We ran MACE-MPA-0 (machine-learned potential) on TiMnGa2 in Pmmm and found that its cell volume V (Z = 1) is 59.07 Å³.

We ran r²SCAN on CsInSiS4 in I222 and found that its cell volume V is 456.4 Å³ and its number of formula units Z is 2.

We ran SevenNet-0 (machine-learned potential) on sodium niobate in R3c and found that its cell volume V (hexagonal axes) is 377.3 Å³ and its number of atoms in the cell is 30.

When V3CrRh6 in P21/m is calculated with r²SCAN, the cell volume V is 269.8 Å³ and the number of atoms in the cell is 20.

We ran GGA-PBE on NaInSTe in Pmm2 and found that its cell volume V (Z = 3) is 307.7 Å³.

We ran r²SCAN on YPt2In in P63/mmc and found that its cell volume V (Z = 2) is 161.4 Å³ and its volume per atom is 20.18 Å³.

When Ag3AlS4 in Amm2 is calculated with GGA-PBEsol, the cell volume V (16 atoms) is 341.0 Å³.

When AgAu3Hg4SeS3 in P1 is calculated with GGA-PBEsol, the cell volume V is 289.5 Å³ and the number of atoms in the cell is 12.

We ran MACE-MPA-0+D3(BJ) (machine-learned potential) on ScInO3 in I4/mcm and found that its cell volume V (Z = 4) is 258.6 Å³.

When TaW7 in Immm is calculated with HSE, the cell volume V is 256.7 Å³ and the number of atoms in the cell is 16.

When NaLi7HfO6 in P1 is calculated with SevenNet-0 (machine-learned potential), the cell volume V (15 atoms) is 146.4 Å³.

We ran r²SCAN+D3(BJ) on ordered Mg0.25Hg0.25Zn0.5S in I-42m and found that its cell volume V (16 atoms) is 343.1 Å³ and its volume per atom is 21.45 Å³.

We ran r²SCAN on HfTaCSb in P63mc and found that its cell volume V is 132.1 Å³ and its number of atoms in the cell is 8.

When MgAl2Se4 in R-3m is calculated with PET-MAD-S 1.6+D3(BJ) (machine-learned potential), the cell volume V (hexagonal axes, 21 atoms) is 496.5 Å³ and the volume per atom is 23.65 Å³.

We ran GGA-PBE on B1 zinc telluride and found that its cell volume V (Z = 4) is 190.7 Å³.

When GeTeH2 in Cm is calculated with r²SCAN+rVV10, the cell volume V is 196.3 Å³ and the number of formula units Z is 2.

When ilmenite-type LiNbO3 in R-3 is calculated with r²SCAN, the cell volume V (hexagonal axes, Z = 6) is 334.2 Å³ and the volume per atom is 11.14 Å³.

When Cs3Ag2I in P4/mmm is calculated with GGA-PBEsol, the cell volume V is 255.9 Å³ and the number of formula units Z is 1.

When MgWN2 in P63/mmc is calculated with SevenNet-0 (machine-learned potential), the cell volume V is 79.33 Å³ and the number of atoms in the cell is 8.

When Cs6TlPb5Br18 in P-1 is calculated with r²SCAN+rVV10, the cell volume V is 2342 Å³ and the number of formula units Z is 2.

When NpPt in Cmcm is calculated with r²SCAN, the cell volume V is 186.0 Å³, the number of atoms in the cell is 8 and the volume per atom is 23.25 Å³.

We ran r²SCAN on PbCl2-type zirconium diantimonide and found that its cell volume V (12 atoms) is 291.4 Å³.

When Fe10O11F9 in P1 is calculated with r²SCAN+U, the cell volume V is 326.7 Å³ and the number of formula units Z is 1.

We ran r²SCAN on YFe in P63/mmc and found that its cell volume V is 80.60 Å³, its number of formula units Z is 2 and its volume per atom is 20.15 Å³.